r2SCAN predicts that tetragonal PdTi [P4/mmm] has a largest local spin moment inside an integration sphere of 0.65 μB.